DFT results

compound & symmetry & system & method & result \\
\hline
TlMgScCl6 & P312 & - & vdW-DF2 & lowest optical-branch frequency at the BZ center (negative for an imaginary mode) 35.73 cm⁻¹ \\
ordered Ba2Zn0.5Cd0.5 & Cmmm, orthorhombic & -4.5% biaxial strain in the (001) plane, other dimensions held & hybrid DFT (HSE06) & lowest optical-branch frequency at the BZ center (negative for an imaginary mode) 31.43 cm⁻¹ \\
C15 Laves phase TaV2 & - & -1.6% biaxial strain in the (111) plane & PET-MAD-S 1.6 (machine-learned potential) & lowest optical-branch frequency at the BZ center (negative for an imaginary mode) 148.5 cm⁻¹ \\
BaYPd2Ga2 & P-3m1, trigonal & - & hybrid DFT (HSE06) & lowest optical-branch frequency at the BZ center (negative for an imaginary mode) 55.15 cm⁻¹ \\
GaCl2I & C2/m, monoclinic & - & PET-OMat-S+D3(BJ) (machine-learned potential) & lowest optical-branch frequency at the BZ center (negative for an imaginary mode) 33.53 cm⁻¹ \\
Rb2P2SO5 & Imm2, orthorhombic & - & DFT (r2SCAN) & lowest optical-branch frequency at the BZ center (negative for an imaginary mode) -62.15 cm⁻¹; average electronic part of the relative permittivity 2.322; directionally averaged long-wavelength refractive index 1.524 \\
TiAuZn2 & P4/mmm, tetragonal & - & hybrid DFT (HSE06) & lowest optical-branch frequency at the BZ center (negative for an imaginary mode) 94.96 cm⁻¹ \\
InCuS2 & P3m1 & on the lattice of YCuS2 & DFT (PBEsol) & lowest optical-branch frequency at the BZ center (negative for an imaginary mode) 65.34 cm⁻¹ \\
Hg3PtSn8 & Pm-3m, cubic & on the lattice of Zn3PtSn8 & hybrid DFT (HSE06) & lowest optical-branch frequency at the BZ center (negative for an imaginary mode) 39.54 cm⁻¹ \\
Te (tellurium) & P41, tetragonal & - & rVV10 & lowest optical-branch frequency at the BZ center (negative for an imaginary mode) 42.00 cm⁻¹ \\
Lu2O2Te & P-3m1, trigonal & on the lattice of Lu2O2Se & DFT (PBEsol) & lowest optical-branch frequency at the BZ center (negative for an imaginary mode) 111.2 cm⁻¹ \\
IrCoNi2Al4 & Amm2, orthorhombic & - & PET-OMat-S (machine-learned potential) & lowest optical-branch frequency at the BZ center (negative for an imaginary mode) 118.1 cm⁻¹ \\